DFT results

Compound & Space group & Method & Remark & Photon energy at α = 1 × 10⁴ cm⁻¹ [eV] \\
\hline
SbAs3Te6 & P21/m, monoclinic & an independent-particle absorption spectrum (r²SCAN+rVV10, shifted to G0W0's gap) & by direct transitions alone, 0.15 eV above the indirect gap & 0.80 \\